| Formula | Space group | System | Theory | Specific surface energy [J/m^2] |
|---|---|---|---|---|
| Mg2GaPN4(010) surface | Pmn2_1, No. 31 | terminated by 2 Mg over 2 N | DFT (r2SCAN) | 1.57 |
| AgMg2GaS4 | I-42m | (101) surface | DFT (r2SCAN) | 0.65 |